Calculated properties

We ran SevenNet-0+D3(BJ) (machine-learned potential) on cubic rubidium borohydride (No. 216) and found that its unit-cell volume is 326.8 Å³ and its number of formula units Z is 4.
We ran PET-OMat-S (machine-learned potential) on Zr2Ti2CN3 (R3m) and found that its volume of the conventional unit cell (hexagonal axes, 24 atoms) is 266.3 Å³.
When lead dioxide (PbO2) (No. 58) is calculated with HSE06, the unit cell volume is 83.13 Å³, the number of atoms in the cell is 6 and the volume per atom is 13.85 Å³.
When trigonal Se (P3221) is calculated with PET-MAD-S 1.6+D3(BJ) (machine-learned potential) (remark: doubtful: it relaxed to a cell whose proportions differ from the given one's by over 8%), the unit cell volume is 82.71 Å³, the number of atoms in the cell is 3 and the volume per atom is 27.57 Å³.
When AlGaIn2S4 (No. 82) is calculated with HSE06, the cell volume V is 401.2 Å³ and the number of formula units Z is 2.
When Al3Au4Ga (No. 123) is calculated with PBEsol, the volume of the unit cell is 130.5 Å³ and the number of formula units Z is 1.
We ran MACE-MPA-0 (machine-learned potential) on GaSeTeTl (No. 69) and found that its unit-cell volume (32 atoms) is 982.4 Å³.
When silver trifluoride (AgF3) (No. 15) is calculated with r2SCAN, the volume of the unit cell (16 atoms) is 228.3 Å³.
When Al2GaP2Sb (No. 44) is calculated with rSCAN, the unit cell volume (12 atoms) is 276.4 Å³ and the volume per atom is 23.04 Å³.
We ran PBEsol on AuFe2Pd6 (No. 69) and found that its conventional cell volume (Z = 4) is 514.3 Å³.
We ran PET-OMat-S (machine-learned potential) on Ag3Al5 (No. 123) and found that its cell volume V is 134.8 Å³ and its number of atoms in the cell is 8.
We ran TM on B4LuSc (No. 47) and found that its cell volume V (Z = 1) is 62.35 Å³.